DFT results

FeScGa2O6 (R3, No. 146) / r2SCAN+U / cell volume V (hexagonal axes, Z = 3) 308.4 Å³
LiSr2CuH6 (Pm-3m, No. 221) / r2SCAN+rVV10 / cell volume V 425.2 Å³ / number of atoms in the cell 40 / volume per atom 10.63 Å³
InAlS2Se (Cmc21, No. 36) / HSE06+D3 / cell volume V 471.9 Å³ / number of formula units Z 4 / volume per atom 23.59 Å³
LaPd (Cmcm, No. 63) / r2SCAN+rVV10 / cell volume V (8 atoms) 201.3 Å³